DFT results

Crystal & Symmetry & System & experiment & Method & Remark & net spin moment [μB/atom] \\
\hline
AgCo & P3m1 & with the lattice vectors of CoCu & - & PBEsol & - & 0.74 \\
L12 Fe3Ge & - & (001)-plane biaxial strain: -1.6% & unstrained Fe3Ge (cubic L1_2 (ε1), Pm-3m): saturation moment per atom = 1.65 μB (0 K) & BLYP & - & 1.60 \\
C18H26CuN4O8S2 & P-1 & - & - & r2SCAN+rVV10 & - & 0.02 \\
GaHo & Cmcm & - & - & r2SCAN & 4f moments left out & 0.12 \\
VMgO3 & Cmcm & -3% [001] uniaxial strain, lateral dimensions fixed & - & r2SCAN+SOC & - & 0.20 \\
CoPd2 & Immm & spins parallel & - & LDA & - & 0.88 \\
GdNaTe4 & P4/nbm & - & - & r2SCAN+rVV10 & - & 0.00 \\
Ga3Nb4Y2C3 & C2/c & - & - & r2SCAN & - & 0.05 \\
WFr2F7 & C2/c & - & - & r2SCAN+U & - & 0.10 \\
NiCu2TeO6 & I212121 & - & - & r2SCAN+U & - & 0.10 \\
SnNb2Ti & P42/mmc & - & - & r2SCAN & - & 0.32 \\
GeNb2O7 & Pnma & - & - & r2SCAN+rVV10 & - & 0.00 \\
GaMg2PN4 & Pc & - & - & r2SCAN+rVV10 & - & 0.00 \\
WZrBaN4 & R-3 & - & - & r2SCAN & - & 0.00 \\
SnIn3MgP5 & C2221 & - & - & r2SCAN+rVV10 & - & 0.00 \\
defect chalcopyrite Ga2ZnS4 & - & - & - & HSE06+D3 & - & 0.00 \\